DFT results

| Formula | Space group | Case | Functional | Remark | Result | experiment |
|---|---|---|---|---|---|---|
| FeNa$_{3}$Ni$_{2}$O$_{6}$ | C2/m, #12 | - | r²SCAN+U | - | Curie Weiss temperature -17 K | - |
| MgTe$_{4}$Tl$_{2}$ | R-3m, #166 | - | r²SCAN+D3(BJ) | without LO-TO splitting | highest zone-center phonon 221 cm-1 | - |
| Lu (lutetium) | P6$_{3}$/mmc, #194 | +1.5% strain along [11-20], no Poisson relaxation | WC | - | density of states within about 0.2 eV of the Fermi level 1.735 states/eV per atom; mean Fermi velocity 2.905 10⁵ m/s | - |
| hexagonal Pd$_{2}$Si (11-21) covered by rock-salt ThP (100) | - | - | r²SCAN+rVV10 | - | work of separation 2.00 J/m²; shortest distance across 2.40 Å; contact potential -2.22 eV | - |
| Cr (chromium metal) | Pm-3n, #223 | - | DFT (PBEsol) | - | reflectance at 589 nm 66.28 %; refractive index at 589 nm 3.568; extinction coefficient at 589 nm 4.633; refractive index at 193 nm 0.859; extinction coefficient at 193 nm 2.545 | Cr (Im-3m): refractive index 3.18 (at 563.5 nm) |
| EuAgIn | Imm2 | - | DFT (r2SCAN) | - | electrons per atom (filled shells, In 5s) 1.2; band centre from the Fermi level (filled shells, In 5s) -5.60 eV; electrons per atom (filled shells, In 5p) 2.4; band centre from the Fermi level (filled shells, In 5p) -1.82 eV | - |
| IrAsO2F6 | Cmmm | - | r²SCAN+D3(BJ) | - | electron effective mass 2.19 m_e | - |
| Fe$_{3}$Hf$_{4}$Pd | Pmmm, #47 | - | DFT (r2SCAN) | - | states at the Fermi level per eV per atom of its element (Hf 5d) 0.39; states at the Fermi level per eV per atom of its element (Fe 3d) 0.55; states at the Fermi level per eV per atom of its element (Pd 4d) 0.18 | - |
| SnHgS2 | P3m1 | - | DFT (PBEsol) | - | formation energy -0.27 eV/atom | - |
| ordered Cs$_{0.5}$K$_{0.5}$Cl$_{3}$ | P2/m, #10 | - | r²SCAN+rVV10 | - | distance to the next valence band 0.01 eV | - |
| AgIrY$_{3}$ | Fmmm, #69 | - | DFT (r2SCAN) | - | states at the Fermi level per eV per atom of its element (Y 4d) 0.78; states at the Fermi level per eV per atom of its element (Ir 5d) 0.20; states at the Fermi level per eV per atom of its element (Ag 4d) 0.063 | - |
| RhSbSe | P2$_{1}$3, #198 | Cl incorporated on the Se sublattice, under the most favorable growth conditions for the defect | r²SCAN with HSE06 band edges | further charges may be stable | formation energy with Fermi level in mid gap 0.67 eV | - |
| Bi$_{2}$O$_{2}$Se (bismuth oxyselenide) | C2/c, #15 | - | r²SCAN+rVV10 | - | elastic constant (C46) -8.0 GPa | - |
| AsS$_{3}$Sb | Pnma, #62 | electron carriers | HSE06 + SOC | - | Seebeck coefficient at 900 K (doping 1e+18 per cm³) -682 μV/K; Seebeck coefficient at 900 K (doping 1e+19 per cm³) -484 μV/K; Seebeck coefficient at 900 K (doping 1e+20 per cm³) -292 μV/K; Seebeck coefficient at 900 K (doping 1e+21 per cm³) -125 μV/K | - |
| TbFe3(BO3)4 | P3121 | - | hybrid DFT (HSE06) | 4f levels left out | theoretical band gap 3.77 eV | - |
| CuAl5S8 | F-43m | - | DFT (r2SCAN) | signs depend on the cell's orientation | second-harmonic coefficient (d14) 5.96 pm/V | - |
| Ba5Al5Pb | P-6m2 | - | DFT (r2SCAN) | - | shear modulus 20.3 GPa; Young's modulus 50.1 GPa; Poisson ratio 0.23; density 4.74 g/cm³; hydrostatic bulk modulus 31.4 GPa; universal anisotropy index 0.04 | - |
| NaNpO$_{4}$Rb$_{2}$ | P2/m, #10 | - | DFT (r2SCAN) | - | formation energy -2.44 eV/atom | - |
| Ba$_{3}$MoO$_{6}$ | P2$_{1}$/c, #14 | (11-3) surface | DFT (r2SCAN) | - | surface ionization energy 5.23 eV | - |
| α-aluminum oxide | - | Mg-Hf pair (Mg$_{\mathrm{Al}}$–Hf$_{\mathrm{Al}}$) | DFT (r2SCAN) | - | binding energy (positive if they attract) (Hf_Al(+1) + Mg_Al(-1) → Hf_Al–Mg_Al(0)) 0.58 eV; binding energy (positive if they attract) (Hf_Al(0) + Mg_Al(-1) → Hf_Al–Mg_Al(-1)) 0.11 eV; binding energy (positive if they attract) (Hf_Al(-1) + Mg_Al(-1) → Hf_Al–Mg_Al(-2)) -0.14 eV | - |
| Sr2YTaO6 | I4/m | - | DFT (r2SCAN) | has imaginary modes | electronic permittivity 4.05; refractive index 2.01; birefringence 0.029; reflectance below the gap 0.113; electronic polarisability 17.0 Å³ per formula unit; highest polar longitudinal frequency 741 cm-1 | - |
| O$_{4}$PuSr | C2/m, #12 | - | DFT (r2SCAN) | - | nearest neighbours (Pu–O) 1.94 Å; nearest neighbours (Sr–O) 2.52 Å | - |
| KLiSO$_{4}$ (potassium lithium sulfate) | P31c, #159 | - | DFT (r2SCAN) | - | electron density of states mass 0.61 m_e; effective density of conduction states at 300 K 1.2e+19 per cm³; distance to the next conduction band 1.40 eV; hole mass 4.8 m_e; hole density of states mass 8.3 m_e; effective density of valence states at 300 K 6e+20 per cm³ | - |
| GeO$_{6}$S$_{2}$ | P2$_{1}$/c, #14 | electron carriers | HSE06 + SOC | - | highest power factor over relaxation time (300 K) 3.3 ×10¹⁰ W/(m K² s); highest power factor over relaxation time (600 K) 9.2 ×10¹⁰ W/(m K² s); highest power factor over relaxation time (900 K) 16 ×10¹⁰ W/(m K² s) | - |
| F$_{12}$Na$_{6}$Tl | R-3, #148 | - | hybrid DFT (HSE06) | - | theoretical least direct gap 2.77 eV; theoretical band gap with spin-orbit coupling 2.72 eV | - |
| SrCrO$_{4}$ (strontium chromate) | I4$_{1}$/a, #88 | H interstitial, under the most favorable growth conditions for the defect | r²SCAN with HSE06 band edges | - | formation energy with Fermi level in mid gap 0.13 eV | - |
| AlBaMg$_{4}$ | Pmma, #51 | - | DFT (r2SCAN) | - | plasma frequency 2.87 eV; rms Fermi velocity 4.83 ×10⁵ m/s; resistivity times mean free path 31.9 ×10⁻¹⁶ Ω m²; lowest plasma frequency 2.19 eV; highest plasma frequency 3.24 eV; resistivity times mean free path along best axis 26.7 ×10⁻¹⁶ Ω m² | - |
| C$_{6}$Si$_{5}$W | P3m1, #156 | - | DFT (PBEsol) | - | density of states within about 0.4 eV of the Fermi level 0.181 states/eV per atom; shear modulus (Hill average) 153.5 GPa; Young's modulus (Hill average) 376.0 GPa; elastic constant C11 468.1 GPa; elastic constant C12 125.9 GPa; elastic constant C13 84.92 GPa | - |
| Li$_{2}$Rb$_{2}$Se$_{4}$Th | C2/m, #12 | - | r²SCAN+rVV10 | - | electron effective mass 0.91 m_e | - |
| Co3Zn5 | Cmmm | - | DFT (r2SCAN) | - | absorption of a small sphere in water (400 to 700 nm) 16 μm²/μm³; absorption of a small sphere in water (700 to 1350 nm) 7.9 μm²/μm³ | - |
| Ba$_{2}$MnO$_{4}$ | Pnma, #62 | - | r²SCAN+U | - | electron effective mass 2.60 m_e | - |
| YNi3Zn2 | Cmmm | - | DFT (PBEsol) | without LO-TO splitting | highest zone-center phonon 310 cm-1 | - |